r²SCAN gives Ca2Zn2GeSi in P-6m2, hexagonal an EFG V_zz (Ca) of -0.09 ×10²¹ V/m², a η_Q(Ca) of 0.00, a modulus of the calcium nuclear quadrupole coupling e²Qq/h of 0.084 MHz, a max. NQR freq. (Ca) of 0.018 MHz, an EFG V_zz (Si) of -0.35 ×10²¹ V/m² and a η_Q(Si) of 0.00.